Simulation summary

## TiAgZn<sub>6</sub> (space group P4/mmm)
r²SCAN results
magnetic moment per formula unit: 0.26 μB

## VSbF8 (space group C2)
r²SCAN+rVV10 results
magnetic moment per formula unit: 0.00 μB

## Zn3AsTe2 (space group Cmc21)
r²SCAN+rVV10 results
magnetic moment per formula unit: 0.00 μB

## rubidium aluminum chloride (Rb₃AlCl₆) (space group Fm3̄m, no. 225)
r²SCAN+rVV10 results
magnetic moment per formula unit: 0.00 μB

## Zr2N (space group I41/amd)
r²SCAN results
magnetic moment per formula unit: 0.00 μB

## MgAu<sub>2</sub>InSn<sub>2</sub> (space group P-4m2)
r²SCAN results
magnetic moment per formula unit: 0.00 μB

## Sc<sub>3</sub>Zr<sub>2</sub>Co (space group P6<sub>3</sub>/mmc)
GGA-PBE results
magnetic moment per formula unit: 0.00 μB

## V<sub>2</sub>S<sub>2</sub>SeTe (space group P3m1)
PBE+D3(BJ) results
remark: another spin order may be lower
magnetic moment per formula unit: 1.69 μB

## La<sub>2</sub>Pt<sub>2</sub>InPbGe<sub>2</sub> (space group Immm)
r²SCAN results
magnetic moment per formula unit: 0.00 μB

## Ca<sub>2</sub>SnO<sub>4</sub> (space group Pbca)
HSE results
magnetic moment per formula unit: 0.00 μB

## TeSeO4 (space group P21)
HSE06+D3 results
magnetic moment per formula unit: 0.00 μB

## B2 MnPd (space group Pm-3m)
PBEsol+SOC results
remark: not the ground state
magnetic moment per formula unit: 4.41 μB

## Ni<sub>3</sub>IrSe<sub>8</sub> (space group R-3)
r²SCAN results
magnetic moment per formula unit: 0.00 μB

## MnZrO<sub>3</sub> (space group R-3)
GGA-PBE results
magnetic moment per formula unit: 0.00 μB

## Mn<sub>4</sub>ZnGeN<sub>2</sub> (space group P-6m2)
r²SCAN results
magnetic moment per formula unit: 0.00 μB

## Fr<sub>2</sub>MnI<sub>2</sub>Cl<sub>4</sub> (space group I4/mmm)
HISS results
remark: another spin order may be lower
magnetic moment per formula unit: 3.00 μB

## MgRhZn<sub>2</sub> (space group Fm-3m)
r²SCAN results
magnetic moment per formula unit: 0.00 μB

## L12 FePt3 (space group Pm-3m)
GGA-PBEsol results
remark: not the ground state; doubtful
magnetic moment per formula unit: 4.10 μB

## Zn<sub>4</sub>VN<sub>4</sub> (space group P-43m)
LAK results
remark: another spin order may be lower
magnetic moment per formula unit: 1.00 μB

## H<sub>3</sub>PO (space group R3m)
r²SCAN+D4 results
magnetic moment per formula unit: 0.00 μB

## Ti<sub>3</sub>CrN<sub>4</sub> (space group Cmmm)
r²SCAN results
remark: another spin order may be lower
magnetic moment per formula unit: 1.78 μB

## Zn4GaAl5Se12 (space group P1)
r²SCAN results
magnetic moment per formula unit: 0.00 μB

## BiGaO3 (space group P4mm)
r²SCAN results
magnetic moment per formula unit: 0.00 μB

## RbV<sub>3</sub>F<sub>9</sub> (space group P6/mmm)
r²SCAN+U results
magnetic moment per formula unit: 7.00 μB

## WMoCl<sub>6</sub> (space group F222)
r²SCAN+U+rVV10 results
magnetic moment per formula unit: 0.00 μB

## Fe3Co4Ir (space group Im-3m)
r²SCAN results
magnetic moment per formula unit: 17.65 μB

## Hg<sub>2</sub>ZnO<sub>2</sub> (space group C2)
r²SCAN results
magnetic moment per formula unit: 0.00 μB

## Nb3Fe8Zn (space group P3m1)
GGA-PBEsol results
remark: not the ground state
magnetic moment per formula unit: 6.26 μB

## AcPdSn (space group Pnma)
r²SCAN results
magnetic moment per formula unit: 0.00 μB

## TaNb4Se2S2 (space group C2/m)
LDA results
magnetic moment per formula unit: 0.00 μB

## BaY<sub>2</sub>CuO<sub>5</sub> (space group Pnma)
revPBE results
remark: in its own antiferromagnetic order
magnetic moment per formula unit: 0.00 μB

## MnV4W (space group F-43m)
HSE results
remark: another spin order may be lower
magnetic moment per formula unit: 1.66 μB